First-principles data

We ran DFT (PBEsol) on cubic AlGaPt (F-43m) and found that its net spin moment is 0.00 Bohr magnetons per atom.